K2CdSnS4 (C2), (100) surface, 17.7 Å film by mBEEF -> surface ionization potential (IP) 6.1 eV
(1 1 0) BaAl₄S₇ surface (Pmn2₁, No. 31), Al-terminated, with S beneath, from the bulk band edges by r2SCAN -> surface ionization potential (IP) 6.9 eV
(0 0 1) CaY₂S₄ surface (Pnma, No. 62), S-terminated, with Y beneath, from the bulk band edges by HSE06 -> surface ionization potential (IP) 6.3 eV
(0 1 1) lithium tetraiodogallate surface (P2₁/c, No. 14) by r2SCAN+rVV10 -> surface ionization potential (IP) 6.6 eV
(0 1 0) B-type yttria surface, Y₂O₃-terminated, with Y₂O₃ beneath, from the bulk band edges by HSE06 -> surface ionization potential (IP) 5.6 eV
(1 0 1) Rb₃Mn₂Cl₇ surface (I4/mmm, No. 139), terminated by a half layer of Cl, with MnCl, Cl and Rb beneath, from the bulk band edges by HSE06 -> surface ionization potential (IP) 7.2 eV
(1 0 1) Sr₃AlO₄F surface (I4/mcm, No. 140), terminated by a half layer of O₂F, with Sr, O, SrAl, O, Sr, O₂F and Sr beneath, from the bulk band edges by HSE06 -> surface ionization potential (IP) 6.0 eV
CsOH·3H2O (P21/c), (100) surface, ending in 2 H over 2 O, from the bulk band edges by r2SCAN+rVV10 -> surface ionization potential (IP) 6.5 eV